DFT results

With HSE06 + SOC, we obtain for conduction electrons in ordered AgInTe₁.₅S₀.₅ [C2, monoclinic] a Seebeck coefficient S at T = 900 K and doping concentration 1e+18 cm⁻³ of -361 μV K⁻¹, a Seebeck coefficient S at T = 900 K and doping concentration 1e+19 cm⁻³ of -181 μV K⁻¹ and a Seebeck coefficient S at T = 900 K and doping concentration 1e+20 cm⁻³ of -69 μV K⁻¹.
Calculations on p-type carriers in B₂BaO₆Zn₂ [P2₁2₁2₁, orthorhombic] with HSE06 + SOC (remark: The holes are so heavy that they may hop rather than move in bands, which the calculation assumes) yield a Seebeck coefficient S at T = 900 K and doping concentration 1e+18 cm⁻³ of 864 μV K⁻¹, a Seebeck coefficient S at T = 900 K and doping concentration 1e+19 cm⁻³ of 666 μV K⁻¹, a Seebeck coefficient S at T = 900 K and doping concentration 1e+20 cm⁻³ of 467 μV K⁻¹ and a Seebeck coefficient S at T = 900 K and doping concentration 1e+21 cm⁻³ of 267 μV K⁻¹.
With r2SCAN + SOC, we obtain for holes in Y2CdGe2 [P4/mbm] (remark: The undoped crystal's own electrons and holes change the coefficient by 10 μV/K or more up to 10²¹ per cm³ at 300 K, up to 10²¹ at 600 K and up to 10²¹ at 900 K, and the second set's often at heavier doping and lower temperature too. Those values, of which some even have their sign reversed, hang on the overlap, and on giving electrons and holes the same relaxation time. r2SCAN can close a real gap. HSE06 gives these bands no gap) a Seebeck coefficient S at T = 900 K and doping concentration 1e+18 cm⁻³ of 6 μV K⁻¹, a Seebeck coefficient S at T = 900 K and doping concentration 1e+19 cm⁻³ of 6 μV K⁻¹, a Seebeck coefficient S at T = 900 K and doping concentration 1e+20 cm⁻³ of 6 μV K⁻¹ and a Seebeck coefficient S at T = 900 K and doping concentration 1e+21 cm⁻³ of 8 μV K⁻¹.
With r2SCAN + SOC, we obtain for p-type carriers in K₃MoO₇P [C2/m, monoclinic] (remark: The holes are so heavy that they may hop rather than move in bands, which the calculation assumes) a Seebeck coefficient S at T = 900 K and doping concentration 1e+18 cm⁻³ of 784 μV K⁻¹, a Seebeck coefficient S at T = 900 K and doping concentration 1e+19 cm⁻³ of 586 μV K⁻¹, a Seebeck coefficient S at T = 900 K and doping concentration 1e+20 cm⁻³ of 387 μV K⁻¹ and a Seebeck coefficient S at T = 900 K and doping concentration 1e+21 cm⁻³ of 186 μV K⁻¹.